Calculated properties

MoZn2Al (space group P4/mmm) by DFT-r2SCAN => ρλ along the worst axis 13.1 ×10⁻¹⁶ Ω m², spin polarization of the current -1 %
YInVCl6 (space group P-31c) by r2SCAN+U+rVV10 => theoretical band-gap energy 3.0 eV
CsGdSeS (space group P6₃mc) by r2SCAN+rVV10 => electron density-of-states effective mass 1.0 m_e, effective density of states at the conduction band edge at 300 K 2.5e+19 cm⁻³, E(next same-spin CB) − E(lowest CB) 0.00 eV, effective mass of a hole (m*h) 1.2 m_e, valence-band density-of-states effective mass 3.4 m_e, effective DOS Nv (T = 300 K) 1.6e+20 cm⁻³
ScTiO₃ (space group R3̄) by r2SCAN+U => max. atomic-sphere spin moment ms 0.67 μB